Calculated properties

At the rVV10 level, Ga₂AlB₂Sb₅ (R3m) shows a conventional cell volume (hexagonal axes, 30 atoms) of 772.1 Å³ and a volume per atom of 25.74 Å³.
At the GGA-PBEsol level, Pb₄SeTe₃ (Cmmm) shows a conventional cell volume of 514.5 Å³, a number of formula units Z of 2 and a volume per atom of 32.15 Å³.